## KTlBr2 in Amm2
r²SCAN+rVV10 results
volume of the unit cell (Z = 2): 261.5 Å³
volume per atom: 32.69 Å³

## GeSe in P63/mmc
rVV10 results
volume of the unit cell (Z = 2): 96.66 Å³
volume per atom: 24.16 Å³

## GeO2 in C2/m
r2SCAN results
volume of the unit cell (Z = 6): 175.8 Å³

## RhLiO2 in I41/amd, tetragonal
r²SCAN+rVV10 results
volume of the unit cell: 150.6 Å³
number of atoms in the cell: 16
volume per atom: 9.410 Å³

## Al3InO6 in R3, rhombohedral
SevenNet-0+D3(BJ) (machine-learned potential) results
volume of the unit cell (hexagonal axes, 30 atoms): 285.6 Å³

## Ba2SrPuO6 in P21/c
r2SCAN results
volume of the unit cell: 343.0 Å³
number of formula units Z: 2

## Zn2Ba3P4 in C2/m, monoclinic
r2SCAN results
volume of the unit cell: 466.4 Å³
number of atoms in the cell: 18

## In2Ni4ScLa in P-6m2, hexagonal
PET-OMat-S (machine-learned potential) results
volume of the unit cell: 143.2 Å³
number of formula units Z: 1

## Ba2Sr2SiTe2 in I212121
r²SCAN+rVV10 results
volume of the unit cell: 1019 Å³
number of formula units Z: 4
volume per atom: 36.41 Å³

## Pt7CoGe4 in Pm, monoclinic
r2SCAN results
volume of the unit cell (Z = 1): 181.6 Å³

## LaTl2KCl6 in P21/c, monoclinic
r²SCAN+rVV10 results
volume of the unit cell (20 atoms): 636.8 Å³

## AlIrVHf in F-43m, cubic
r2SCAN results
volume of the unit cell: 253.6 Å³
number of atoms in the cell: 16
volume per atom: 15.85 Å³

## SnAl5Pd3Ru3 in Cmm2, orthorhombic
r2SCAN results
volume of the unit cell (24 atoms): 342.3 Å³

## Ag2FeCuP2O8 in P-4
r2SCAN results
volume of the unit cell: 187.1 Å³
number of atoms in the cell: 14

## CaRbCl3 in Pm-3m, cubic
HSE06 results
volume of the unit cell (Z = 1): 157.5 Å³

## VSn4Zn3P16O48 in P2, monoclinic
r2SCAN results
volume of the unit cell (72 atoms): 955.4 Å³